formula & system & theory & 4ph share of the total scattering rate of heat-carrying phonons in a PBEsol phonon BTE calculation at 300 K [%] & phonon mean free path at 50% cumulative lattice thermal conductivity at 300 K (BTE, PBEsol) [nm] \\
\hline
quadruple perovskite Sn4Cu3SrO12 & temperature: 300 & GGA-PBEsol & 6.8 & 73.3 \\